DFT results

Within r²SCAN with HSE06 band edges, tungsten on the lanthanum site (W_La) in triclinic La2W2O9 (Wyckoff 2i, at 0.12 0.41 0.27 in direct coordinates) is found to have a N_unpaired (q = +3) of 0.00, a N_unpaired (q = +2) of 1 and a N_unpaired (q = -2) of 1.